crystal	symmetry	functional	result
Rb₄OsO₄	I4/m, tetragonal	r2SCAN	magnitude of m_s(Os) with SOC 0.79 μB
KCmTe₄	P4/nbm, tetragonal	r²SCAN+rVV10	size of the spin moment μ_S per curium atom with spin-orbit interaction included 6.73 μB
HfCr₄Al	F4̄3m, cubic	r2SCAN	magnitude of m_s(Cr) with SOC 2.46 μB
Rb₃U₂NpO₉	P3̄m1, trigonal	r2SCAN	magnitude of m_s(U) with SOC 0.83 μB; magnitude of m_s(Np) with SOC 1.68 μB
CuMgPtO4	Imma	r2SCAN	magnitude of m_s(Cu) with SOC 0.59 μB
TiTa₂Nb	P4/mmm, tetragonal	r2SCAN	magnitude of m_s(Ti) with SOC 0.49 μB
Tl₃CuMn₂Cl₈	P3̄m1, trigonal	r²SCAN+U+rVV10	magnitude of m_s(Mn) with SOC 4.26 μB
Co₅RhPt₂	I4mm, tetragonal	r2SCAN	magnitude of m_s(Co) with SOC 2.17 μB; magnitude of m_s(Rh) with SOC 0.95 μB; magnitude of m_s(Pt) with SOC 0.40 μB; total spin magnetic moment with spin-orbit coupling 11.97 μB per formula unit
Ba₂AuF₆	Cmce, orthorhombic	r2SCAN	magnitude of m_s(Au) with SOC 0.56 μB; total spin magnetic moment with spin-orbit coupling 0.98 μB per formula unit
LaPuNI₂Br	C2/m, monoclinic	r²SCAN+rVV10	magnitude of m_s(Pu) with SOC 4.00 μB
LiCeU2Se4	P2/m	r2SCAN	magnitude of m_s(Ce) with SOC 0.98 μB; total spin magnetic moment with spin-orbit coupling 4.82 μB per formula unit
CuPu₃S₆	Cmc2₁, orthorhombic	r2SCAN	magnitude of m_s(Cu) with SOC 0.13 μB; magnitude of m_s(Pu) with SOC 4.11 μB; total spin magnetic moment with spin-orbit coupling 12.55 μB per formula unit
PuO(PO₄)	Pnma, orthorhombic	r²SCAN+U	magnitude of m_s(Pu) with SOC 2.51 μB
CmO₂	Fm3̄m, cubic	r2SCAN	size of the spin moment μ_S per curium atom with spin-orbit interaction included 5.69 μB; magnitude of m_s(O) with SOC 0.16 μB; total spin magnetic moment with spin-orbit coupling 5.82 μB per formula unit
CdNpF6	R-3	r2SCAN	magnitude of m_s(Np) with SOC 2.45 μB; total spin magnetic moment with spin-orbit coupling 2.87 μB per formula unit
VPt	Pmma, orthorhombic	r2SCAN	magnitude of m_s(V) with SOC 1.33 μB
Cs3CeSc2Te6	C2/m	r²SCAN+rVV10	magnitude of m_s(Ce) with SOC 1.03 μB
Rb₂LaPaTe₄	P2/m, monoclinic	r²SCAN+rVV10	magnitude of m_s(Pa) with SOC 1.41 μB
CsMgMn₂I₈	R3̄, rhombohedral	r²SCAN+U+rVV10	magnitude of m_s(Mn) with SOC 4.44 μB; total spin magnetic moment with spin-orbit coupling 9.13 μB per formula unit
Ba₂CmIrO₆	Fm3̄m, cubic	r2SCAN	size of the spin moment μ_S per curium atom with spin-orbit interaction included 5.91 μB; magnitude of m_s(Ir) with SOC 0.68 μB; total spin magnetic moment with spin-orbit coupling 4.99 μB per formula unit
RbK₂PuF₆	P2₁/c, monoclinic	r²SCAN+U	magnitude of m_s(Pu) with SOC 4.22 μB; total spin magnetic moment with spin-orbit coupling 4.86 μB per formula unit
PaI₃Cl	C2/m, monoclinic	r²SCAN+rVV10	magnitude of m_s(Pa) with SOC 0.90 μB
MnAuAsO	P4/nmm	r2SCAN	magnitude of m_s(Mn) with SOC 3.71 μB; magnitude of m_s(As) with SOC 0.14 μB
Gd₂Co₂Hg	Cmmm, orthorhombic	r2SCAN	magnitude of m_s(Gd) with SOC 7.23 μB; magnitude of m_s(Co) with SOC 1.56 μB; total spin magnetic moment with spin-orbit coupling 12.63 μB per formula unit
W₂Mn₃Si	R3̄m, rhombohedral	r2SCAN	magnitude of m_s(Mn) with SOC 1.93 μB
Cs₂U₂TiS₆	C2/m, monoclinic	r²SCAN+rVV10	magnitude of m_s(U) with SOC 2.02 μB; magnitude of m_s(Ti) with SOC 0.95 μB; total spin magnetic moment with spin-orbit coupling 5.77 μB per formula unit
NiPt₈Al₂	C2/m, monoclinic	r2SCAN	magnitude of m_s(Ni) with SOC 0.84 μB; total spin magnetic moment with spin-orbit coupling 1.05 μB per formula unit
GaUI₆	C2/m, monoclinic	r²SCAN+rVV10	magnitude of m_s(U) with SOC 1.64 μB
Ba₃ScIr₂O₉	P3̄m1, trigonal	r2SCAN	magnitude of m_s(Ir) with SOC 0.55 μB; total spin magnetic moment with spin-orbit coupling 2.57 μB per formula unit
Hf2Mn	Cmcm	r2SCAN	magnitude of m_s(Mn) with SOC 3.74 μB; total spin magnetic moment with spin-orbit coupling 3.29 μB per formula unit
SrAg₂PuCl₈	P1̄, triclinic	r²SCAN+rVV10	magnitude of m_s(Pu) with SOC 3.81 μB
AmCl₃·6H₂O	P2/c, monoclinic	r²SCAN+rVV10	magnitude of m_s(Am) with SOC 5.35 μB; total spin magnetic moment with spin-orbit coupling 5.84 μB per formula unit